Calculated properties

trigonal La₉Al₃O₂ (space group #164); r²SCAN; Re ε_r at 633 nm wavelength: -9.3; imaginary part of the dielectric function at 633 nm: 20
SrNb2O6 (space group P21/c), Li on Sr's site; r2SCAN with HSE06 band edges; number of unpaired electrons (q = +3): 0.00; number of unpaired electrons (q = +2): 1; number of unpaired electrons (q = +1): 0.00; number of unpaired electrons (q = -1): 0.00
Ta4Nb4Ru (space group I4/mmm), (301) surface; r²SCAN; E_surf: 2.53 J/m2
cubic Mg₃NiO₄ (space group #221), O 1s XPS peak; r2SCAN+U; E_B referred to the valence-band maximum (VBM): 528.42 eV
cubic LaB₆ (space group #221); optB86b-vdW; stiffness matrix element C33: 475 GPa; stiffness matrix element C44: 89.8 GPa; stiffness matrix element C66: 89.8 GPa; vs experimental value: C44 = 84 GPa (single crystal, 200 K, ultrasonic)
WSeS on WSSe; r2SCAN+rVV10 with HSE06 band edges (remark: this method failed a lab check: barrier for holes); ΔE_v (bottom layer relative to the top layer): 0.659 eV
layered LiNbO₂; HSE06; calculated band gap: 2.44 eV
MgAl₂O₄ spinel (space group #227); evGW0 from r2SCAN; E_g^dir (evGW₀): 9.07 eV
YbU4N5 (space group R-3m); r²SCAN; magnetization: 0.031 T; spin polarization ratio at the Fermi level: -45 %
cubic TaCoCu₄ (space group #216), at the lattice parameters of TaIrCu₄; PBEsol+SOC; N(E) within ~0.2 eV of E_F: 0.420 states/eV per atom; max. atomic spin moment m_s: 0.287 Bohr magnetons; maximum absolute local orbital moment: 0.027 Bohr magnetons
Ba2IrAgC (space group P4/mmm), neutral Ir vacancy, 30-atom cell, from the pure elements; SOGGA (remark: doubtful: it includes the strain energy of another functional's geometry); E_f: 2.90 eV
rhombohedral InGeSe (space group #166); r²SCAN; modulus of rigidity (G): 16 GPa; Young modulus: 39 GPa
monoclinic FeNbO₄ (space group #12); r2SCAN+U; K/G: 2.88; longitudinal elastic wave velocity (v_l): 7.51 km s⁻¹; transverse acoustic velocity: 3.65 km s⁻¹; average sound velocity: 4.11 km s⁻¹; Θ_D: 522 K; amorphous limit of the lattice thermal conductivity: 1.5 W/m·K
K2Pa(PO4)2 (space group P-3); r²SCAN; volume: 17.3 A^3/atom
Ni3SnN (space group Pm-3m), -3% biaxial strain in the (111) plane; r²SCAN (remark: without LO-TO splitting); highest optical phonon frequency at Γ: 525 cm^-1
Mn5As (space group Cmmm); r²SCAN; elastic modulus c44: 66.4 GPa; elastic modulus c55: 61.6 GPa; elastic modulus c66: 65.7 GPa
NaSrP (space group P-62m); r²SCAN; relative energy of the half-Heusler phase: 17 meV atom⁻¹
rhombohedral Bi₂MgSe₄ (space group #166); r2SCAN+rVV10; V_zz(Mg): 0.23 ×10²¹ V/m²; EFG asymmetry parameter η at the Mg site: 0.00; magnitude of C_Q(Mg): 1.13 MHz; maximum magnesium nuclear quadrupole resonance (NQR) frequency: 0.339 MHz; V_zz(Bi): 1.29 ×10²¹ V/m²; EFG asymmetry parameter η at the Bi site: 0.00
BiGaO3 (space group R-3c); MS0; direction-averaged hole mass m_h (harmonic mean): 0.946 mₑ
monoclinic Zn(NH₃)₂Cl (space group #15); r2SCAN+rVV10; absorptive part of the interband relative permittivity at 0.5 eV: 0.01; absorptive part of the interband relative permittivity at 0.75 eV: 0.00; absorptive part of the interband relative permittivity at 1 eV: 0.00; absorptive part of the interband relative permittivity at 1.25 eV: 0.00; absorptive part of the interband relative permittivity at 1.5 eV: 0.01; absorptive part of the interband relative permittivity at 2 eV: 0.15
tetragonal La₂Ni₃CuSn₄ (space group #115); r²SCAN; magnitude of C_Q(Cu): 2.94 MHz; maximum copper nuclear quadrupole resonance (NQR) frequency: 1.47 MHz
monoclinic YGaI₄ (space group #12); LDA; lowest Γ-point phonon frequency excluding acoustic modes (imaginary reported as negative): 35.74 cm^-1
trigonal Rb₃Ho(AsO₄)₂ (space group #164); r²SCAN; electron band mass: 0.45 mₑ
orthorhombic K₂InCl₃ (space group #59); r2SCAN+rVV10 shifted to the HSE06 gap; energy at which direct absorption first reaches 1 per micrometre: 3.84 eV; calculated excess of the optical onset over the energy gap: 0.02 eV; energy at which direct absorption first reaches 10 per micrometre: 4.04 eV; direct optical absorption coefficient α at λ = 589 nm: 0.00 per μm; limiting efficiency of a 0.5-micrometre-thick solar cell based on the direct absorption spectrum: 0.2 %